DFT results

crystal & space group & functional & remark & result \\
\hline
RuPt₄Au & Amm2, orthorhombic & r²SCAN & - & cell volume V (Z = 2) 184.9 Å³ \\
W₂MoReS₈ & Pm, monoclinic & rev-vdW-DF2 & - & cell volume V (12 atoms) 212.6 Å³ \\
Ta₂NbWRu₂ & Cmmm, orthorhombic & GGA-PBEsol & - & cell volume V (12 atoms) 189.6 Å³ \\
MoMnCoAl & P-43m, cubic & GGA-PBE & - & cell volume V (Z = 4) 202.6 Å³ \\
NbGeP & P4/nmm, tetragonal & GGA-PBEsol & - & cell volume V (Z = 2) 93.80 Å³ \\
1T-TiSSe & - & LDA & - & cell volume V 57.03 Å³; number of atoms in the cell 3 \\
NbCu & P6₃/mmc, hexagonal & MACE-MPA-0 (machine-learned potential) & - & cell volume V 67.40 Å³; number of formula units Z 2; volume per atom 16.85 Å³ \\
chalcopyrite-ordered In₀.₅Ga₀.₅As & - & r²SCAN & - & cell volume V 407.3 Å³; number of atoms in the cell 16 \\
Ru₂Ir₉Co & P4/mmm, tetragonal & GGA-PBEsol & - & cell volume V 163.8 Å³; number of atoms in the cell 12 \\
GeSiSe₃ & P2₁/c, monoclinic & vdW-DF3-opt2 & - & cell volume V (20 atoms) 503.4 Å³ \\
KAuC₂ & P4/mmm, tetragonal & GGA-PBEsol & - & cell volume V (Z = 1) 91.97 Å³ \\
LaHg₂Cd & Fm-3m, cubic & BLYP & - & cell volume V (16 atoms) 448.7 Å³; volume per atom 28.04 Å³ \\
Zr₂S₃ & C2/m, monoclinic & optPBE-vdW & - & cell volume V 414.1 Å³; number of atoms in the cell 20; volume per atom 20.70 Å³ \\
zinc-blende cadmium(II) sulfide & - & SevenNet-0 (machine-learned potential) & - & cell volume V 209.8 Å³; number of formula units Z 4; volume per atom 26.22 Å³ \\
La₃RuTl & P6₃/m, hexagonal & r²SCAN & - & cell volume V 303.6 Å³; number of formula units Z 2 \\
paralaurionite (lead chloride hydroxide) & - & r2SCAN+rVV10 & - & cell volume V (Z = 4) 276.2 Å³ \\
GeSc2Se2Te2 & I-4m2 & PET-OMat-S (machine-learned potential) & - & cell volume V 371.1 Å³; number of atoms in the cell 14; volume per atom 26.50 Å³ \\
GaZr4N4 & Cmcm & r²SCAN & - & cell volume V (72 atoms) 934.6 Å³; volume per atom 12.98 Å³ \\
Ra₂Ce₂O₅ & Pbam, orthorhombic & r2SCAN+U & - & cell volume V (Z = 2) 368.5 Å³ \\
Ca5Mn2Bi6 & Pbam & GGA-PBE & - & cell volume V 818.2 Å³; number of atoms in the cell 26; volume per atom 31.47 Å³ \\
In₁₄NbTe₁₄ & P-1, triclinic & r2SCAN+rVV10 & - & cell volume V 993.0 Å³; number of formula units Z 1 \\
SnGe11 & P3m1 & r²SCAN & - & cell volume V (Z = 1) 285.8 Å³; volume per atom 23.82 Å³ \\
Mg₃ZrTa₂Zn₃Sn₃ & P-1, triclinic & GGA-PBEsol & - & cell volume V (12 atoms) 218.8 Å³ \\
zinc monoselenide & P4/nmm, tetragonal & PET-OMAD-S+D3(BJ) (machine-learned potential) & - & cell volume V 79.57 Å³; number of formula units Z 2 \\
Ta₂Ni₅Pd₅ & Pmmm, orthorhombic & BEEF-vdW & - & cell volume V (12 atoms) 168.6 Å³ \\
ordered W₀.₅Mo₀.₅N & P3m1, trigonal & GGA-PBEsol & - & cell volume V (4 atoms) 46.22 Å³ \\
K₂LiAs & Cmcm, orthorhombic & GGA-PBE & - & cell volume V 493.7 Å³; number of formula units Z 4; volume per atom 30.86 Å³ \\
tellurium(II) iodide & P2₁/c, monoclinic & r2SCAN+rVV10 & - & cell volume V (Z = 2) 237.3 Å³; volume per atom 39.55 Å³ \\
YbTlSSe & R3m, rhombohedral & MACE-MPA-0 (machine-learned potential) & doubtful: it relaxed to a cell whose proportions differ from the given one's by over 8% & cell volume V (hexagonal axes, Z = 3) 309.4 Å³ \\
NaO₂Cl & C2/c, monoclinic & r²SCAN & - & cell volume V (16 atoms) 235.6 Å³ \\
C₂H₃AuClN & P2₁/m, monoclinic & rev-vdW-DF2 & - & cell volume V 223.5 Å³; number of atoms in the cell 16 \\
Co6Pt2Ni & C2/m & EAM (force field) & - & cell volume V 211.1 Å³; number of formula units Z 2 \\